Computed values

According to r2SCAN+rVV10, Sc$_{2}$GeBr$_{2}$ (R$\bar{3}$m) has a heat capacity at constant volume (50 K) of 37.5 J/(mol K), a heat capacity at constant volume (100 K) of 81.5 J/(mol K), a heat capacity at constant volume (200 K) of 110.5 J/(mol K), a heat capacity at constant volume (298 K) of 118.0 J/(mol K), a heat capacity at constant volume (600 K) of 123.0 J/(mol K) and a heat capacity at constant volume (1000 K) of 124.0 J/(mol K).
According to r2SCAN+rVV10, CsHg5Cl11 (C2/m) has a heat capacity at constant volume (50 K) of 221 J/(mol K), a heat capacity at constant volume (100 K) of 316 J/(mol K), a heat capacity at constant volume (200 K) of 384 J/(mol K), a heat capacity at constant volume (298 K) of 405 J/(mol K), a heat capacity at constant volume (600 K) of 418 J/(mol K) and a heat capacity at constant volume (1000 K) of 422 J/(mol K).
At the r²SCAN level, WAl$_{4}$ (Cm) shows a heat capacity at constant volume (50 K) of 17.0 J/(mol K), a heat capacity at constant volume (100 K) of 53.5 J/(mol K), a heat capacity at constant volume (200 K) of 95.0 J/(mol K), a heat capacity at constant volume (298 K) of 109.5 J/(mol K), a heat capacity at constant volume (600 K) of 120.5 J/(mol K) and a heat capacity at constant volume (1000 K) of 123.0 J/(mol K).
At the r2SCAN+U level, melilite-type K$_{2}$CoV$_{2}$O$_{7}$ shows a heat capacity at constant volume (50 K) of 62 J/(mol K), a heat capacity at constant volume (100 K) of 125 J/(mol K), a heat capacity at constant volume (200 K) of 192 J/(mol K), a heat capacity at constant volume (298 K) of 229 J/(mol K), a heat capacity at constant volume (600 K) of 275 J/(mol K) and a heat capacity at constant volume (1000 K) of 289 J/(mol K).
According to r²SCAN, PdCrSnO$_{6}$ (P4$_{2}$nm) has a heat capacity at constant volume (50 K) of 14.4 J/(mol K), a heat capacity at constant volume (100 K) of 54.9 J/(mol K), a heat capacity at constant volume (200 K) of 123.3 J/(mol K), a heat capacity at constant volume (298 K) of 162.9 J/(mol K), a heat capacity at constant volume (600 K) of 205.2 J/(mol K) and a heat capacity at constant volume (1000 K) of 216.9 J/(mol K).
According to r2SCAN+rVV10, InSbSe4 (P2/m) has a heat capacity at constant volume (50 K) of 58.2 J/(mol K), a heat capacity at constant volume (100 K) of 109.8 J/(mol K), a heat capacity at constant volume (200 K) of 137.4 J/(mol K), a heat capacity at constant volume (298 K) of 144.0 J/(mol K), a heat capacity at constant volume (600 K) of 148.2 J/(mol K) and a heat capacity at constant volume (1000 K) of 149.4 J/(mol K).
According to r2SCAN+U, AuV$_{2}$O$_{6}$ (P$\bar{1}$) has a heat capacity at constant volume (50 K) of 32.4 J/(mol K), a heat capacity at constant volume (100 K) of 73.8 J/(mol K), a heat capacity at constant volume (200 K) of 133.2 J/(mol K), a heat capacity at constant volume (298 K) of 165.6 J/(mol K), a heat capacity at constant volume (600 K) of 204.3 J/(mol K) and a heat capacity at constant volume (1000 K) of 216.9 J/(mol K).
At the r²SCAN level, TlTaS$_{3}$ (Pnma) shows a heat capacity at constant volume (50 K) of 46.0 J/(mol K), a heat capacity at constant volume (100 K) of 76.5 J/(mol K), a heat capacity at constant volume (200 K) of 105.5 J/(mol K), a heat capacity at constant volume (298 K) of 115.0 J/(mol K), a heat capacity at constant volume (600 K) of 122.0 J/(mol K) and a heat capacity at constant volume (1000 K) of 124.0 J/(mol K).
Measurements on In2Se3 (α) find a heat capacity of 124.1 J/(mol K) (298.15 K, mean of several calorimetric measurements). At the r2SCAN+rVV10 level, In$_{2}$Se$_{3}$ (Cc) shows a heat capacity at constant volume (50 K) of 53.5 J/(mol K), a heat capacity at constant volume (100 K) of 90.0 J/(mol K), a heat capacity at constant volume (200 K) of 113.5 J/(mol K), a heat capacity at constant volume (298 K) of 119.5 J/(mol K), a heat capacity at constant volume (600 K) of 123.5 J/(mol K) and a heat capacity at constant volume (1000 K) of 124.0 J/(mol K).
At the r2SCAN+rVV10 level, Ag$_{2}$BeSiTe$_{4}$ (I$\bar{4}$) shows a heat capacity at constant volume (50 K) of 85.6 J/(mol K), a heat capacity at constant volume (100 K) of 132.0 J/(mol K), a heat capacity at constant volume (200 K) of 170.4 J/(mol K), a heat capacity at constant volume (298 K) of 184.0 J/(mol K), a heat capacity at constant volume (600 K) of 195.2 J/(mol K) and a heat capacity at constant volume (1000 K) of 197.6 J/(mol K).
According to r2SCAN+rVV10, Cs7Cd3Br13 (I4/mcm) has a heat capacity at constant volume (50 K) of 396 J/(mol K), a heat capacity at constant volume (100 K) of 506 J/(mol K), a heat capacity at constant volume (200 K) of 554 J/(mol K), a heat capacity at constant volume (298 K) of 566 J/(mol K), a heat capacity at constant volume (600 K) of 570 J/(mol K) and a heat capacity at constant volume (1000 K) of 573 J/(mol K).
According to r²SCAN, Sr$_{3}$ErRhO$_{6}$ (R$\bar{3}$c) has a heat capacity at constant volume (50 K) of 41 J/(mol K), a heat capacity at constant volume (100 K) of 108 J/(mol K), a heat capacity at constant volume (200 K) of 190 J/(mol K), a heat capacity at constant volume (298 K) of 228 J/(mol K), a heat capacity at constant volume (600 K) of 261 J/(mol K) and a heat capacity at constant volume (1000 K) of 270 J/(mol K).